First-principles data

Task: estimate the r²SCAN+rVV10 result for Na3Bi3USe8 (space group R-3m, rhombohedral).
Answer: total magnetic moment per formula unit 0.00 Bohr magnetons

Q: What does DFT (r2SCAN) give for U2Fe3Sn (space group P6_3/mmc, hexagonal) (remark: doubtful; another spin order may be lower)?
A: The total magnetic moment per formula unit is 1.88 Bohr magnetons.

Task: estimate the r²SCANh result for Tl2NiTiO6 (space group P2_1/c, monoclinic).
Answer: total magnetic moment per formula unit 0.00 Bohr magnetons

Task: estimate the r²SCAN+rVV10 result for BaBi (space group P-62m, hexagonal).
Answer: total magnetic moment per formula unit 0.00 Bohr magnetons

Q: What does DFT (r2SCAN) give for Zn3BeS4 (space group Pm, monoclinic)?
A: The total magnetic moment per formula unit is 0.00 Bohr magnetons.

Q: What does DFT (r2SCAN) give for Fe5Si7 (space group I4mm, tetragonal) (remark: another spin order may be lower)?
A: The total magnetic moment per formula unit is 5.20 Bohr magnetons.

Q: What does DFT (PBEsol) give for AgMnBi (space group P4/nmm, tetragonal)?
A: The total magnetic moment per formula unit is 0.00 Bohr magnetons.

Q: What does r²SCAN+rVV10 give for K4I3Br (space group Pm-3m, cubic)?
A: The total magnetic moment per formula unit is 0.00 Bohr magnetons.

Task: estimate the r²SCAN+rVV10 result for Na5Nd3Bi2O10 (space group P-1, triclinic) (remark: 4f moments left out).
Answer: total magnetic moment per formula unit 0.00 Bohr magnetons

Task: estimate the HSE06+D3 result for LiAgAl2S4 (space group I-4, tetragonal).
Answer: total magnetic moment per formula unit 0.00 Bohr magnetons

Q: What does DFT (r2SCAN) give for BeZrTe (space group Cmcm, orthorhombic)?
A: The total magnetic moment per formula unit is 0.00 Bohr magnetons.

Task: estimate the r²SCAN+U result for V4O5F7 (space group P1, triclinic).
Answer: total magnetic moment per formula unit 1.00 Bohr magnetons